DFT results

| Formula | Space group | Functional | Result |
|---|---|---|---|
| CsCu<sub>4</sub>S<sub>4</sub>I | Cmmm | r2SCAN | ρ 4.51 g/cm^3; cohesive energy per atom 3.38 eV/atom; total density of states (TDOS) at E<sub>F</sub> 0.936 per eV per atom |
| ZrNiH | Cmcm | r2SCAN | ρ 7.30 g/cm^3; E<sub>hull</sub> (compound itself excluded from the hull) 82 meV per atom; cohesive energy per atom 4.68 eV/atom; total density of states (TDOS) at E<sub>F</sub> 0.47 per eV per atom |